Calculated properties

Cr-Hf compound Cr3Hf4 (I4/mmm) by optPBE-vdW (remark: another spin order may be lower) -> net magnetic moment 2.59 μB per formula unit
vanadium gold carbide (V36Au12C25) (Cm) by r2SCAN -> magnetic moment per formula unit 0.00 μB
barium scandium iridium germanide (BaSc2IrGe) (P4/nmm) by r2SCAN (remark: the magnetic order is undecided) -> total spin moment 0.64 μB/formula unit
Mn-Ga compound MnGa4 (Im-3m) by r2SCAN+D4 (remark: in its own antiferromagnetic order) -> magnetic moment per formula unit 0.00 μB